Q: What does r2SCAN with spin–orbit coupling give for InSn2Br5 (I4/mcm)?
A: The spin-orbit-induced spin splitting in the valence band is 0.00 meV, the k-linear spin-splitting coefficient of the valence band is 0.00 eV Å, the conduction-electron spin splitting is 0.00 meV and the spin-splitting coefficient α for conduction electrons is 0.00 eV Å.

Task: estimate the r2SCAN with spin–orbit coupling result for triclinic C$_{26}$H$_{34}$Cl$_2$N$_6$O$_4$ (P-1).
Answer: spin-orbit-induced spin splitting in the valence band 0.00 meV, k-linear spin-splitting coefficient of the valence band 0.00 eV Å, conduction-electron spin splitting 0.00 meV and spin-splitting coefficient α for conduction electrons 0.00 eV Å

Q: What does r2SCAN with spin–orbit coupling give for triclinic Rb$_2$LiNbS$_4$ (P-1)?
A: The spin-orbit-induced spin splitting in the valence band is 0.00 meV, the k-linear spin-splitting coefficient of the valence band is 0.00 eV Å, the conduction-electron spin splitting is 0.00 meV and the spin-splitting coefficient α for conduction electrons is 0.00 eV Å.

Q: What does r2SCAN with spin–orbit coupling give for CsCrO₃F (Cc, monoclinic)?
A: The spin-orbit-induced spin splitting in the valence band is 0.00 meV and the conduction-electron spin splitting is 0.00 meV.

Task: estimate the r2SCAN with spin–orbit coupling result for triclinic Ta$_2$Se$_3$S$_6$ (P-1).
Answer: spin-orbit-induced spin splitting in the valence band 0.00 meV, k-linear spin-splitting coefficient of the valence band 0.00 eV Å, conduction-electron spin splitting 0.00 meV and spin-splitting coefficient α for conduction electrons 0.00 eV Å

Task: estimate the r2SCAN with spin–orbit coupling result for RuSi4P4 (P1).
Answer: spin-orbit-induced spin splitting in the valence band 0.00 meV, k-linear spin-splitting coefficient of the valence band 0.06 eV Å and conduction-electron spin splitting 12 meV

Q: What does r2SCAN with spin–orbit coupling give for Ge₂NaO₆Sc pyroxene?
A: The spin-orbit-induced spin splitting in the valence band is 0.00 meV, the k-linear spin-splitting coefficient of the valence band is 0.00 eV Å, the conduction-electron spin splitting is 0.00 meV and the spin-splitting coefficient α for conduction electrons is 0.00 eV Å.

Q: What does r2SCAN with spin–orbit coupling give for monoclinic CaZnP$_2$O$_7$ (P2$_1$/c)?
A: The spin-orbit-induced spin splitting in the valence band is 0.00 meV, the k-linear spin-splitting coefficient of the valence band is 0.00 eV Å, the conduction-electron spin splitting is 0.00 meV and the spin-splitting coefficient α for conduction electrons is 0.00 eV Å.